monoclinic ZrO2 (space group P21/c), C on O's site next to Ge on Zr's site by r²SCAN (remark: some electrons of C_O–Ge_Zr(-4) may be the host's own) => metastable transition level ε(3-/4-) measured from the VBM 3.99 eV
ferroelectric orthorhombic hafnium oxide, aluminum–lanthanum complex (Al(Hf)–La(Hf)) by HSE => metastable transition level ε(-/2-) measured from the VBM 1.32 eV, metastable transition level ε(-/2-) measured down from the CBM 4.77 eV
monoclinic gallium oxide, sulfur–titanium complex (S(O)–Ti(Ga)) by r²SCAN => metastable transition level ε(4+/3+) measured from the VBM -0.27 eV, metastable transition level ε(3+/2+) measured from the VBM 0.71 eV, metastable transition level ε(2+/+) measured from the VBM 0.05 eV
sinoite (disilicon dinitride oxide), boron–hydrogen complex (B(Si)–Hᵢ) by HSE => metastable transition level ε(0/-) measured from the VBM 5.94 eV, metastable transition level ε(0/-) measured down from the CBM 0.67 eV
wurtzite gallium nitride (space group No. 186), fluorine–hydrogen complex (F(N)–Hᵢ) by HSE => metastable transition level ε(3+/2+) measured from the VBM 2.56 eV, metastable transition level ε(3+/2+) measured down from the CBM 0.63 eV
alpha-quartz silica (space group No. 154), carbon–hydrogen complex (C(Si)–Hᵢ) by HSE => metastable transition level ε(+/0) measured from the VBM 5.07 eV, metastable transition level ε(+/0) measured down from the CBM 2.71 eV, metastable transition level ε(0/-) measured from the VBM 4.83 eV, metastable transition level ε(0/-) measured down from the CBM 2.95 eV
4H-SiC (space group P63mc), Sc on Si's site next to interstitial C by HSE (remark: Sc_Si–C_i(+3) can rearrange into a lower defect; Sc_Si–C_i(+3) may not be converged) => metastable transition level ε(3+/2+) measured from the VBM 0.27 eV, metastable transition level ε(3+/2+) measured down from the CBM 2.87 eV